First-principles data

Q: What does r2SCAN give for RbCuO2 (Cmcm)?
A: The constant-volume heat capacity (Cv, 50 K) is 26.0 J/(mol K), the constant-volume heat capacity (Cv, 100 K) is 46.0 J/(mol K), the constant-volume heat capacity (Cv, 200 K) is 67.2 J/(mol K), the constant-volume heat capacity (Cv, 298 K) is 79.6 J/(mol K), the constant-volume heat capacity (Cv, 600 K) is 93.6 J/(mol K) and the constant-volume heat capacity (Cv, 1000 K) is 97.2 J/(mol K).

Q: What does r2SCAN give for Y3MnAu5 (R-3)?
A: The constant-volume heat capacity (Cv, 50 K) is 123.3 J/(mol K), the constant-volume heat capacity (Cv, 100 K) is 186.3 J/(mol K), the constant-volume heat capacity (Cv, 200 K) is 213.3 J/(mol K), the constant-volume heat capacity (Cv, 298 K) is 219.6 J/(mol K), the constant-volume heat capacity (Cv, 600 K) is 223.2 J/(mol K) and the constant-volume heat capacity (Cv, 1000 K) is 224.1 J/(mol K).

Q: What does r2SCAN give for Cs3(B12H12)Br (R-3m)?
A: The constant-volume heat capacity (Cv, 50 K) is 106 J/(mol K), the constant-volume heat capacity (Cv, 100 K) is 137 J/(mol K), the constant-volume heat capacity (Cv, 200 K) is 202 J/(mol K), the constant-volume heat capacity (Cv, 298 K) is 297 J/(mol K), the constant-volume heat capacity (Cv, 600 K) is 484 J/(mol K) and the constant-volume heat capacity (Cv, 1000 K) is 585 J/(mol K).

Q: What does r²SCAN+U give for triclinic SrCo₂(AsO₄)₂ (#2)?
A: The constant-volume heat capacity (Cv, 50 K) is 47 J/(mol K), the constant-volume heat capacity (Cv, 100 K) is 114 J/(mol K), the constant-volume heat capacity (Cv, 200 K) is 198 J/(mol K), the constant-volume heat capacity (Cv, 298 K) is 243 J/(mol K), the constant-volume heat capacity (Cv, 600 K) is 296 J/(mol K) and the constant-volume heat capacity (Cv, 1000 K) is 313 J/(mol K).

Task: estimate the r2SCAN result for spinel magnesium gallate (MgGa2O4) (#227).
Answer: constant-volume heat capacity (Cv, 50 K) 9.8 J/(mol K), constant-volume heat capacity (Cv, 100 K) 39.2 J/(mol K), constant-volume heat capacity (Cv, 200 K) 96.6 J/(mol K), constant-volume heat capacity (Cv, 298 K) 128.8 J/(mol K), constant-volume heat capacity (Cv, 600 K) 160.3 J/(mol K) and constant-volume heat capacity (Cv, 1000 K) 169.4 J/(mol K)

Task: estimate the r2SCAN result for BaPr2CuO5 (P4/mbm).
Answer: constant-volume heat capacity (Cv, 50 K) 42.3 J/(mol K), constant-volume heat capacity (Cv, 100 K) 100.8 J/(mol K), constant-volume heat capacity (Cv, 200 K) 164.7 J/(mol K), constant-volume heat capacity (Cv, 298 K) 190.8 J/(mol K), constant-volume heat capacity (Cv, 600 K) 215.1 J/(mol K) and constant-volume heat capacity (Cv, 1000 K) 220.5 J/(mol K)

Task: estimate the r²SCAN+U result for rhombohedral MgNiMn₃O₈ (#166).
Answer: constant-volume heat capacity (Cv, 50 K) 16 J/(mol K), constant-volume heat capacity (Cv, 100 K) 60 J/(mol K), constant-volume heat capacity (Cv, 200 K) 164 J/(mol K), constant-volume heat capacity (Cv, 298 K) 229 J/(mol K), constant-volume heat capacity (Cv, 600 K) 295 J/(mol K) and constant-volume heat capacity (Cv, 1000 K) 313 J/(mol K)

Q: What does r2SCAN give for CaB2C2 (I4/mcm)?
A: The constant-volume heat capacity (Cv, 50 K) is 4.5 J/(mol K), the constant-volume heat capacity (Cv, 100 K) is 21.0 J/(mol K), the constant-volume heat capacity (Cv, 200 K) is 47.5 J/(mol K), the constant-volume heat capacity (Cv, 298 K) is 67.5 J/(mol K), the constant-volume heat capacity (Cv, 600 K) is 101.0 J/(mol K) and the constant-volume heat capacity (Cv, 1000 K) is 115.0 J/(mol K).

Q: What does r²SCAN+rVV10 give for CaYBiSe4 (P2/m)?
A: The constant-volume heat capacity (Cv, 50 K) is 70.0 J/(mol K), the constant-volume heat capacity (Cv, 100 K) is 130.2 J/(mol K), the constant-volume heat capacity (Cv, 200 K) is 161.0 J/(mol K), the constant-volume heat capacity (Cv, 298 K) is 168.7 J/(mol K), the constant-volume heat capacity (Cv, 600 K) is 172.9 J/(mol K) and the constant-volume heat capacity (Cv, 1000 K) is 174.3 J/(mol K).

Q: What does r2SCAN give for monoclinic Ca₅N₂S₂ (#12)?
A: The constant-volume heat capacity (Cv, 50 K) is 34.2 J/(mol K), the constant-volume heat capacity (Cv, 100 K) is 103.5 J/(mol K), the constant-volume heat capacity (Cv, 200 K) is 174.6 J/(mol K), the constant-volume heat capacity (Cv, 298 K) is 198.9 J/(mol K), the constant-volume heat capacity (Cv, 600 K) is 217.8 J/(mol K) and the constant-volume heat capacity (Cv, 1000 K) is 222.3 J/(mol K).

Q: What does r2SCAN give for orthorhombic CaMgAg (#62)?
A: The constant-volume heat capacity (Cv, 50 K) is 28.5 J/(mol K), the constant-volume heat capacity (Cv, 100 K) is 54.0 J/(mol K), the constant-volume heat capacity (Cv, 200 K) is 68.4 J/(mol K), the constant-volume heat capacity (Cv, 298 K) is 71.7 J/(mol K), the constant-volume heat capacity (Cv, 600 K) is 74.1 J/(mol K) and the constant-volume heat capacity (Cv, 1000 K) is 74.7 J/(mol K).

Q: What does r²SCAN+rVV10 give for CdZnTeSe (I212121)?
A: The constant-volume heat capacity (Cv, 50 K) is 43.2 J/(mol K), the constant-volume heat capacity (Cv, 100 K) is 74.4 J/(mol K), the constant-volume heat capacity (Cv, 200 K) is 92.0 J/(mol K), the constant-volume heat capacity (Cv, 298 K) is 96.0 J/(mol K), the constant-volume heat capacity (Cv, 600 K) is 98.8 J/(mol K) and the constant-volume heat capacity (Cv, 1000 K) is 99.6 J/(mol K).

Task: estimate the r2SCAN result for orthorhombic LiNdTi₂O₆ (#26).
Answer: constant-volume heat capacity (Cv, 50 K) 18 J/(mol K), constant-volume heat capacity (Cv, 100 K) 67 J/(mol K), constant-volume heat capacity (Cv, 200 K) 149 J/(mol K), constant-volume heat capacity (Cv, 298 K) 190 J/(mol K), constant-volume heat capacity (Cv, 600 K) 231 J/(mol K) and constant-volume heat capacity (Cv, 1000 K) 243 J/(mol K)

Task: estimate the r2SCAN result for monoclinic DySCl (#14).
Answer: constant-volume heat capacity (Cv, 50 K) 22.5 J/(mol K), constant-volume heat capacity (Cv, 100 K) 46.2 J/(mol K), constant-volume heat capacity (Cv, 200 K) 64.5 J/(mol K), constant-volume heat capacity (Cv, 298 K) 69.9 J/(mol K), constant-volume heat capacity (Cv, 600 K) 73.5 J/(mol K) and constant-volume heat capacity (Cv, 1000 K) 74.4 J/(mol K)

Task: estimate the r²SCAN+rVV10 result for tetragonal Cu₂MnSiTe₄ (#121).
Answer: constant-volume heat capacity (Cv, 50 K) 79.2 J/(mol K), constant-volume heat capacity (Cv, 100 K) 138.4 J/(mol K), constant-volume heat capacity (Cv, 200 K) 177.6 J/(mol K), constant-volume heat capacity (Cv, 298 K) 188.8 J/(mol K), constant-volume heat capacity (Cv, 600 K) 196.8 J/(mol K) and constant-volume heat capacity (Cv, 1000 K) 198.4 J/(mol K)

Task: estimate the r²SCAN+U result for triclinic bismuth nickelate (BiNiO₃) (#2).
Answer: constant-volume heat capacity (Cv, 50 K) 18.0 J/(mol K), constant-volume heat capacity (Cv, 100 K) 44.0 J/(mol K), constant-volume heat capacity (Cv, 200 K) 83.0 J/(mol K), constant-volume heat capacity (Cv, 298 K) 101.5 J/(mol K), constant-volume heat capacity (Cv, 600 K) 118.0 J/(mol K) and constant-volume heat capacity (Cv, 1000 K) 122.0 J/(mol K)